Computed values

1. tetragonal BeS in #136: GGA-PBEsol unit cell volume 118.8 Å³, number of atoms in the cell 8
2. monoclinic Al2SeS in #10: DFT-LDA unit cell volume 180.0 Å³, number of formula units Z 2
3. cubic Ni5Pt4Al7 in #215: GGA-PBE unit cell volume (16 atoms) 213.1 Å³
4. orthorhombic MgBe5NiO8 in #71: r²SCAN unit cell volume (Z = 2) 214.0 Å³
5. tetragonal In3NSb2 in #119: GGA-PBEsol unit cell volume 323.0 Å³, number of formula units Z 2
6. trigonal Rb2LiIrBr6 in #164: PET-OMAD-S (machine-learned potential) unit cell volume (Z = 1) 297.7 Å³, volume per atom 29.77 Å³
7. Sc4Al2O in I4/mmm: r²SCAN unit cell volume 271.6 Å³, number of formula units Z 2
8. cubic LuRh3C in #221: MACE-MPA-0 (machine-learned potential) unit cell volume 70.36 Å³, number of formula units Z 1
9. tetragonal Al3AsSb2 in #115: GGA-PBE unit cell volume 334.9 Å³, number of formula units Z 2
10. orthorhombic Sc3VO4Br4 in #42: rVV10 unit cell volume 957.6 Å³, number of formula units Z 4
11. orthorhombic Mn4Fe6C in #65: r²SCAN unit cell volume 264.9 Å³, number of formula units Z 2, volume per atom 12.04 Å³
12. trigonal In5GaN6 in #157: r²SCAN unit cell volume 177.6 Å³, number of formula units Z 1
13. hexagonal W3AlC2 in #194: LAK unit cell volume 151.0 Å³, number of formula units Z 2
14. orthorhombic TiIrSi in #62: SevenNet-l3i5 (machine-learned potential) unit cell volume 176.3 Å³, number of atoms in the cell 12
15. tetragonal BaPtSnSi2 in #107: r²SCAN unit cell volume 222.7 Å³, number of atoms in the cell 10, volume per atom 22.27 Å³
16. monoclinic Sc2Pd2Al in #15: r²SCAN unit cell volume 364.0 Å³, number of atoms in the cell 20, volume per atom 18.20 Å³
17. Heusler ScAg2In: GGA-PBE unit cell volume 314.6 Å³, number of atoms in the cell 16
18. rhombohedral Yb2Pd3Ir in #166: r²SCAN-L unit cell volume (hexagonal axes, 18 atoms) 326.4 Å³
19. monoclinic La2CePuN4 in #10: r²SCAN unit cell volume 135.0 Å³, number of atoms in the cell 8
20. RbNaMnS3 in P-1: r²SCAN+rVV10 unit cell volume 280.7 Å³, number of atoms in the cell 12
21. orthorhombic K2CuAs in #63: HSEsol unit cell volume 436.2 Å³, number of atoms in the cell 16, volume per atom 27.26 Å³
22. orthorhombic HfCo6Zn5 in #65: GGA-PBEsol unit cell volume (Z = 2) 284.2 Å³
23. Ba2AuSbSe4 in Pmmm: PET-OMAD-S (machine-learned potential) unit cell volume (Z = 1) 241.3 Å³, volume per atom 30.16 Å³
24. TlTcHBr6 in P1: r²SCAN+rVV10 unit cell volume (Z = 1) 266.9 Å³